Computed values

Formula	Space group	Case	Functional	Lattice thermal conductivity within one 100 nm grain (a) [W/(m K)]	Lattice thermal conductivity within one 100 nm grain (b) [W/(m K)]	Lattice thermal conductivity within one 100 nm grain (c) [W/(m K)]
Ca3AlN3	P21/c	evaluated at temperature T = 600 K	r2SCAN	2.0	1.9	1.9
LiSrC3O3N3	C2/c	evaluated at temperature T = 600 K	r2SCAN	1.4	1.3	0.86
GaN	P42/mnm	evaluated at temperature T = 600 K	r2SCAN	19	19	30
Li3Al(BO3)2	P-1	evaluated at temperature T = 600 K	r2SCAN	3.4	1.9	2.2
Cs2Ba2US6	C2/m	evaluated at temperature T = 300 K	r2SCAN+rVV10	1.1	1.1	0.79
PuBr3-type NdBr3	-	evaluated at temperature T = 300 K	r2SCAN+rVV10	2.3	0.43	2.1
SnP2S6	R3	evaluated at temperature T = 300 K	r2SCAN+rVV10	4.1	4.1	0.82
CoCrSbO6	P42nm	at 300 K	r2SCAN+U	12	12	12
AlSe	P63/mmc	evaluated at temperature T = 600 K	r2SCAN+rVV10	9.9	9.9	0.59
AgBi2RhO6	R3	at 300 K	r2SCAN	1.1	1.1	0.98
Ba2ZnAs2	Cmc21	evaluated at temperature T = 300 K	r2SCAN+rVV10	2.1	0.65	0.85
Ca2HfSnO6	P21/c	at 300 K	r2SCAN	4.0	3.8	4.0